{"formula": "SrNiZn", "sg": "No. 12", "xc": "DFT (r2SCAN)", "Fermi-level density of states [per eV per atom]": 0.61}
{"formula": "Ce8CN3Cl4", "sg": "No. 166", "xc": "DFT (r2SCAN)", "Fermi-level density of states [per eV per atom]": 0.72}
{"formula": "Zr4N3", "sg": "No. 139", "xc": "DFT (r2SCAN)", "Fermi-level density of states [per eV per atom]": 0.48}
{"formula": "Ca4NiZn", "sg": "C2/c", "xc": "DFT (r2SCAN)", "Fermi-level density of states [per eV per atom]": 0.60}